DFT results

With r2SCAN+rVV10, we obtain for monoclinic C₁₂H₈N₂O₄S (C2/c, no. 15) an electron effective mass along [101] of 1.3 m_e, an electron m* at 25° relative to the a axis of 14 m_e and an electron effective mass along b of 34 m_e. Calculations on triclinic BiAlBr₆ (P-1, no. 2) with r2SCAN+rVV10 yield an effective mass of electrons at an angle of 10° to [011] of 0.47 m_e, an electron effective mass along [1−11] of 1.7 m_e and an effective mass of electrons at an angle of 22° to [110] of 2.1 m_e. With DFT-r2SCAN, we obtain for tetragonal BaY₂F₈ (I-42m, no. 121) an ab-plane effective electron mass of 0.56 m_e and an electron effective mass along [001] of 0.58 m_e. With r2SCAN+rVV10, we obtain for monoclinic KScGeSe₃ (P2₁/m, no. 11) an electron effective mass along b of 0.16 m_e, an electron m* at 11° relative to the a axis of 1.3 m_e and an electron mass 11° off the ab-plane normal of 6.1 m_e. Calculations on monoclinic BaTi₂F₁₀ (C2/c, no. 15) with DFT-r2SCAN yield an electron m* at 11° relative to the a axis of 3.8 m_e and an electron mass 11° off the ab-plane normal of 9.5 m_e. Calculations on beta-Ga₂O₃ with DFT-r2SCAN yield an electron effective mass along [001] of 0.26 m_e, an effective electron mass along a* of 0.27 m_e and an electron effective mass along b of 0.27 m_e. In the lab, it shows an electron mass of 0.28 m_e (β) and an electron mass of 0.28 m_e (β, isotropic average, n-type, optical Hall effect). With DFT-r2SCAN, we obtain for Ho3ONSe2 (C2/m) an electron effective mass along b of 0.39 m_e, an effective mass of electrons at an angle of 21° to [10−1] of 3.4 m_e and an effective mass of electrons at an angle of 5° to [101] of 5.3 m_e. Calculations on monoclinic GaUBr₆ (C2/m, no. 12) with r2SCAN+rVV10 yield an electron effective mass along [001] of 1.9 m_e. Calculations on orthorhombic Sr₂MnN₃ (Cmce, no. 64) with DFT-r2SCAN yield an electron effective mass along b of 1.6 m_e, an electron effective mass along [001] of 1.8 m_e and a me*[100] of 2.0 m_e. With r2SCAN+rVV10, we obtain for C2H9GeNO (Pnma) an electron effective mass along b of 0.79 m_e, a me*[100] of 0.91 m_e and an electron effective mass along [001] of 1.1 m_e. Calculations on triclinic C₂₃H₂₈NO₃P (P1, no. 1) with r2SCAN+rVV10 yield an electron m* at 2° relative to the a axis of 3.5 m_e and an effective mass of electrons at an angle of 10° to [011] of 34 m_e. Calculations on monoclinic RbNdP₄O₁₂ (P2₁/c, no. 14) with DFT-r2SCAN yield an electron mass 10° off the ab-plane normal of 0.57 m_e, an electron effective mass along b of 0.60 m_e and an electron m* at 10° relative to the a axis of 0.63 m_e. With r2SCAN+U, we obtain for tetragonal UGeO₄ (I4₁/amd, no. 141) an ab-plane effective electron mass of 5.5 m_e and an electron effective mass along [001] of 18 m_e. Calculations on BiCuO2 (Immm) with DFT-r2SCAN yield an electron effective mass along [001] of 0.32 m_e, an electron effective mass along b of 0.41 m_e and a me*[100] of 0.50 m_e. With r2SCAN+U, we obtain for rhombohedral HgMnF₆ (R-3, no. 148) an ab-plane effective electron mass of 2.4 m_e and an electron effective mass along [001] of 1.5 m_e. With r2SCAN+U, we obtain for hexagonal delafossite AgFeO₂ an ab-plane effective electron mass of 2.2 m_e and an electron effective mass along [001] of 0.58 m_e.